Calculated properties

r2SCAN run on BaP2O6 (P21/c) finished: energy above the hull (EAH) = 0.0 meV per atom, crystal binding energy relative to isolated atoms = 5.61 eV/atom, mass per unit volume = 3.88 g/cm³ [observed: BaP2O6 (amorphous): density = 3.66 g/cm³ (melt-quenched glass)]
r2SCAN run on Al2WO6 (P42/mnm) finished: Al–O nearest-neighbor distance = 1.88 angstrom, W–O nearest-neighbor distance = 1.90 angstrom
r2SCAN+rVV10 run on melt-quenched amorphous Se40Si28Ge19S13 (remark: a learned potential made the glass; this method failed its lab check; its conductivities tend to be low) finished: Allen–Feldman κ at 600 K = 0.188 W/(m·K)
r2SCAN run on Ca3C3Se (P-6m2, No. 187) (remark: signs depend on the cell's orientation) finished: piezoelectric coefficient d22 = -13.4 pC/N
r2SCAN+U run on vanadyl molybdate (VMoO5) (Cm, No. 8) (remark: without LO-TO splitting) finished: maximum zone-center phonon frequency (no LO-TO splitting) = 951 cm^-1
r2SCAN+rVV10 run on R-3m RbHoS2(10-14) grown on F-43m indium phosphide (110) finished: work of separation W_sep = 0.634 J/m², smallest cross-interface atomic separation = 2.62 angstrom, interface dipole barrier = -1.32 eV
r2SCAN run on Au4ZrMg3 (P4/mmm, No. 123) finished: Mg–Au nearest-neighbor distance = 2.83 angstrom, Zr–Au nearest-neighbor distance = 2.96 angstrom
r2SCAN + SOC run on Al2MgSe4 (R-3m, No. 166) finished: thermoelectric power of the undoped crystal at 900 K = -794 μV/K
r2SCAN run on Au3Ag2Pd (P2_1/m, No. 11) finished: DOS at EF with SOC = 0.29 per eV per atom
r2SCAN+rVV10 and r2SCAN run on C4H12AgNS5 (Cc, No. 9) finished: strongest infrared line wavenumber = 489 cm^-1, infrared intensity IIR of the strongest IR-active phonon = 117 km/mol, ΣI_IR = 1036 km/mol, largest ωLO among the polar modes = 3151 cm^-1
OFR2 run on trinickel phosphide (Ni3P) (I-4, No. 82) finished: m_spin(Ni) = 0.00 Bohr magnetons
r2SCAN+rVV10 run on La2Te5 (Cmcm) finished: ⟨ε2^inter⟩ (800–2500 nm) = 7.3
r2SCAN with HSE06 band edges run on NASICON-type NaSn2P3O12 (R-3c, No. 167), nitrogen dopant on an oxygen site (NO), site 36f at 0.02 0.21 0.19 finished: (0/+) CTL above the VBM = 1.14 eV, (0/+) CTL below the CBM = 4.22 eV, (-/0) CTL above the VBM = 2.71 eV, (-/0) CTL below the CBM = 2.65 eV
r2SCAN+rVV10 run on Th3LiCs3Te8 (R-3m, No. 166) finished: mean energy of the filled tellurium 5s states measured from the valence band edge = -10.01 eV, electron occupation of the 5p subshell per tellurium atom = 4.7, mean energy of the filled tellurium 5p states measured from the valence band edge = -1.56 eV
r2SCAN run on Cu4NiLa (P-6m2, No. 187) finished: temperature coefficient of resistance (TCR) at room temperature = 0.35 % per K, 77 K resistivity = 4.0 μΩ·cm, resistivity of a 8 nm nanowire along the most favorable of the three axes at room temperature = 21 μΩ·cm, electronic mean free path λ at room temperature weighted by contribution to the current = 7.1 nm, Drude scattering time τ at room temperature = 14 fs, electronic heat conductivity λe at room temperature by the Wiedemann–Franz–Lorenz law = 34 W/(m·K)
r2SCAN+U run on La3YFe4O12 (Pm), at 300 K finished: force from third-order IFCs as % of that from second-order IFCs at classical thermal displacements = 14, Γ_4ph as a percentage of Γ_total for heat-carrying phonons = 6, percent of lattice heat conduction due to interband phonon tunneling = 13
MACE-MPA-0 (machine-learned potential) run on HfSiCSn (P3m1) finished: lowest zone-center optical phonon frequency (negative if imaginary) = 32.83 cm^-1
PET-OMat-S (machine-learned potential) run on VBaN3 (Cmcm, No. 63) finished: atomic volume = 16.1 A^3/atom
r2SCAN run on Co3Fe3CrNb3Ge2 (P3m1, No. 156) finished: total magnetic moment per atom = 0.38 Bohr magnetons per atom
r2SCAN+rVV10 run on Ge3SiTe4 (R3m) finished: mass per unit volume = 5.88 g/cm³, energy relative to the most stable decomposition products = 106 meV per atom, crystal binding energy relative to isolated atoms = 3.34 eV/atom
BLYP run on Pd9Mg2Ca (P4/mmm, No. 123) finished: density of states within about 0.4 eV of the Fermi energy = 0.805 states/eV per atom
r2SCAN run on ε-Fe2N-type tungsten semicarbide, (10-11) slab finished: work function φ = 4.01 eV [observed: W2C (phase not stated): work function = 4.58 eV (Richardson constant 190 A/cm2K2)]
HSE06 run on MgIn2TiO6 (R3), (11-20) surface, ending in O over O and O, from the bulk band edges finished: CBM depth below vacuum = 3.42 eV
r2SCAN run on WZnN2 (P6_3/mmc, No. 194) finished: r2SCAN phonon thermal conductivity in the a direction at room temperature from Boltzmann transport theory = 22.37 W/(m·K), lattice thermal cond. κ_latt ∥ b (T = 300 K, r2SCAN, Boltzmann eq.) = 22.37 W/(m·K), lattice thermal conductivity κL in the c direction at room temperature from the phonon BTE with the r2SCAN functional = 7.06 W/(m·K), phonon mean free path at 50% cumulative lattice thermal conductivity at room temperature (BTE, r2SCAN) = 20.2 nm, average lattice thermal conductivity κL at room temperature without isotope scattering (Boltzmann transport equation, r2SCAN) = 18.34 W/(m·K), proportion of heat-carrying phonon scattering due to four-phonon interactions in an r2SCAN BTE calculation at room temperature = 20.0 %